First-principles data

DFT-r2SCAN run on CuPdRhZr in No. 47 finished: V/N = 15.1 Å³/atom
r2SCAN+rVV10 run on Br8GePbSn2 in No. 10 finished: effective mass of electrons in the [10−1] direction = 0.19 m_0, effective mass of electrons along the crystallographic b axis = 0.93 m_0, effective mass of electrons in the [101] direction = 1.3 m_0